r2SCAN predicts that olivine-type LiScGeO₄ has a mass density of 3.95 g/cc, an energy relative to competing phases of 5 meV/atom and a crystal binding energy relative to isolated atoms of 5.67 eV per atom.
r2SCAN predicts that monoclinic Au₂P₇ (space group C2/m, #12) has an enthalpy of formation of -0.09 eV per atom.
PBEsol predicts that trigonal AgSn₃ (space group P3̄m1, #164) has a mass density of 8.055 g/cc, an average nearest-neighbor distance of 3.052 angstrom, a lattice parameter a of 3.286 angstrom, a c lattice constant of 10.23 angstrom and an average nearest-neighbor distance at the 12-coordinate Sn site of 3.273 angstrom.
PBE predicts that hexagonal LiGa₂ (space group P6/mmm, #191) has a mass density of 4.64 g/cc, an energy relative to competing phases of 10 meV/atom, a crystal binding energy relative to isolated atoms of 2.52 eV per atom and a DOS(E_F) of 0.26 per eV per atom.
r²SCAN+rVV10 gives Mn2Ni2Be (space group I4/mmm) a V/N of 10.8 Å³ per atom.
LDA predicts that rhombohedral thallium bismuth sulfide (space group R3̄m, #166) (remark: doubtful: the gap is so narrow that the bands may be crossed or inverted) has a calculated bandgap of 0.02 eV. Measurements on TlBiS2 (R-3m) find a band gap of 0.4 eV.
PBEsol gives Ni2P (space group Fm-3m) (wavelength: 633, thickness: 10) a lowest plasma energy ħω_p over all polarisations of 6.72 eV, a second-largest principal plasma energy ħω_p as a fraction of the largest of 1, a 633 nm reflectivity of 47 %, a localized surface plasmon resonance quality factor −ε_1/ε_2 at 633 nm of 0.30, a L* value of 71 and a CIELAB a* of 1.
PBE+D4 predicts that cubic K₃AgCl₄ (space group Pm3̄m, #221) has a calculated bandgap of 1.94 eV.
PBEsol gives monoclinic ZrTiCo₂Si₄ (space group Pm, #6) a density of states within about 0.2 eV of the Fermi energy of 0.505 states/eV per atom.
revTPSS predicts that tetragonal AlB₂N₂P (space group I4̄m2, #119) has a V/N of 9.4 Å³ per atom.
r2SCAN gives cubic Sr₂NiSeO₆ (space group Fm3̄m, #225) a mass density of 5.95 g/cc, an energy relative to competing phases of 110 meV/atom and a crystal binding energy relative to isolated atoms of 4.67 eV per atom.
r2SCAN predicts that cubic perovskite cesium cadmium bromide (space group Pm3̄m, #221) has a mass density of 4.73 g/cc, an energy relative to competing phases of 21 meV/atom and a crystal binding energy relative to isolated atoms of 2.63 eV per atom. In the lab, CsCdBr3 (hexagonal, P63/mmc) shows a density of 4.77 g/cm³.
HSE06 predicts that orthorhombic In₅As₃Te₃ (space group Pmm2, #25) has an enthalpy of formation of -0.38 eV per atom.
r2SCAN gives TbH4 (space group I4/mmm) (remark: 4f moments left out) a total magnetic moment per atom of 0.00 Bohr magnetons per atom.
PBE predicts that tetragonal SrLa₂ZnO₅ (space group I4/mcm, #140) has a V/N of 15.1 Å³ per atom.
PBEsol predicts that tetragonal Co₂HfSi₂ (space group I4/mmm, #139) has a bulk modulus K of 207 GPa.
a calculation of effective masses (r²SCAN on HSE06's structure, without spin-orbit coupling) predicts that tetragonal cadmium orthosilicate (space group I4̄, #82) has an average effective mass of holes of 3.20 m_0, an electron DOS mass of 0.39 m_0, a lightest principal electron mass of 0.38 m_0, a maximum directional electron effective mass of 0.41 m_0, a vertical energy gap from the conduction band edge to the next band up of 4.44 eV and a valence-band DOS effective mass of 6.72 m_0.
PBEsol gives Ba2NCl (space group R-3m) an elastic constant C33 of 82.51 GPa, an elastic constant C44 of 23.79 GPa, a ν_H of 0.306, a longitudinal sound velocity v_l (polycrystalline) of 3.836 km s⁻¹, a transverse wave speed c_T in a polycrystalline solid of 2.030 km s⁻¹ and an elastic Debye temperature θ_D of 225.3 K.
HSE06+D3 gives HgBeF2 (space group Fd-3m) a V/N of 13.0 Å³ per atom.
SCC-DFTB (tight binding) gives cubic silver (space group Im3̄m, #229) a density of states within about 0.2 eV of the Fermi energy of 0.350 states/eV per atom, an average band velocity magnitude at E_F of 11.50 10⁵ m/s and a structural energy difference ΔE relative to the fcc phase of 13.11 meV/atom.
AM05 predicts that tetragonal WHfSi (space group I4mm, #107) has a density of states within about 0.2 eV of the Fermi energy of 0.450 states/eV per atom and an average band velocity magnitude at E_F of 4.347 10⁵ m/s.
PBEsol gives Al3In (space group Pm-3m) a mass density of 4.359 g/cc, an average nearest-neighbor distance of 2.976 angstrom, a lattice parameter a of 4.209 angstrom, an average distance d_avg from Al to the 12 nearest atoms of 2.976 angstrom and an average distance d_avg from In to the 12 nearest atoms of 2.976 angstrom.
PET-OMAD-S (machine-learned potential) predicts that L10 PtZn (remark: without LO-TO splitting) has an ω_max(Γ) of 201 cm-1.
r²SCAN+D4 gives hexagonal (POBr₃)(Br₂)₃ (space group P6₃, #173) a mass density of 3.42 g/cc.